Computed values

With PET-OMat-S (machine-learned potential), we obtain for cubic Pd2AgAu (Fm-3m, no. 225) a cell volume V (16 atoms) of 265.8 Å³ and a volume per atom of 16.61 Å³.

Calculations on antiperovskite Sr3NSb (Pm-3m) with DFT (PBE) yield a cell volume V (5 atoms) of 141.8 Å³.

Calculations on tetragonal Li4Hf2ZnIn5 (I4/mmm, no. 139) with r2SCAN meta-GGA yield a cell volume V of 448.1 Å³ and a number of formula units Z of 2.

Calculations on zinc blende aluminum arsenide with PET-OMAD-S+D3(BJ) (machine-learned potential) yield a cell volume V of 178.0 Å³ and a number of formula units Z of 4.

Calculations on YGaC (Cmcm) with r2SCAN meta-GGA yield a cell volume V of 192.2 Å³ and a number of atoms in the cell of 12.

Calculations on MnPdBe (P4/mmm) with r2SCAN meta-GGA yield a cell volume V (Z = 4) of 148.6 Å³ and a volume per atom of 12.38 Å³.

Calculations on KLuTe2 (R-3m) with HSE06 hybrid DFT yield a cell volume V (hexagonal axes) of 416.6 Å³, a number of formula units Z of 3 and a volume per atom of 34.72 Å³.

Calculations on BeAl6O10 (P21/c) with r2SCAN meta-GGA yield a cell volume V of 1178 Å³ and a number of atoms in the cell of 136.

Calculations on monoclinic CdHg3SSe2Te (Cm, no. 8) with r2SCAN meta-GGA yield a cell volume V of 477.5 Å³ and a number of formula units Z of 2.

Calculations on cubic La3Sc (Pm-3m, no. 221) with r²SCAN+rVV10 yield a cell volume V of 131.9 Å³, a number of formula units Z of 1 and a volume per atom of 32.98 Å³.

Calculations on A15 Nb3Bi with rSCAN yield a cell volume V of 154.9 Å³, a number of atoms in the cell of 8 and a volume per atom of 19.36 Å³.

With r2SCAN meta-GGA, we obtain for monoclinic Sc2Mn2Ga2C (C2/m, no. 12) a cell volume V of 202.2 Å³ and a number of formula units Z of 2.

With DFT-LDA, we obtain for cubic ZnRh2 (Fd-3m, no. 227) a cell volume V (24 atoms) of 348.9 Å³.

Calculations on cubic titania (Fm-3m, no. 225) with SevenNet-l3i5 (machine-learned potential) yield a cell volume V of 113.3 Å³, a number of atoms in the cell of 12 and a volume per atom of 9.439 Å³.

Calculations on Hf2ZrTi3In2 (Fmmm) with BEEF-vdW yield a cell volume V of 645.6 Å³ and a number of formula units Z of 4.

Calculations on trigonal InBPSb (P3m1, no. 156) with DFT (PBEsol) yield a cell volume V (Z = 1) of 85.61 Å³ and a volume per atom of 21.40 Å³.

Calculations on tetragonal SrRh2SiGe (I4mm, no. 107) with HSE06 hybrid DFT yield a cell volume V (Z = 2) of 183.3 Å³.

Calculations on trigonal Au5Pd3Sn8 (P-3m1, no. 164) with DFT (PBEsol) yield a cell volume V (16 atoms) of 340.5 Å³.

With PET-OMAD-S (machine-learned potential), we obtain for ZrTaN3 (Pnma) a cell volume V (20 atoms) of 210.2 Å³.

Calculations on rhombohedral RbNaMo2O4 (R-3m, no. 166) with r²SCAN+U yield a cell volume V (hexagonal axes) of 318.0 Å³ and a number of formula units Z of 3.

Calculations on HgSrN (P42/mmc) with DFT (PBEsol) yield a cell volume V of 128.0 Å³, a number of formula units Z of 2 and a volume per atom of 21.33 Å³.

Calculations on layered hexagonal scandium mononitride with DFT-LDA yield a cell volume V of 51.22 Å³ and a number of atoms in the cell of 4.

Calculations on monoclinic SnSSe (C2/m, no. 12) with PET-OMat-S+D3(BJ) (machine-learned potential) yield a cell volume V of 292.2 Å³ and a number of atoms in the cell of 12.

With r2SCAN meta-GGA, we obtain for Ca2Pt3In5 (Cmc21) a cell volume V of 876.0 Å³ and a number of atoms in the cell of 40.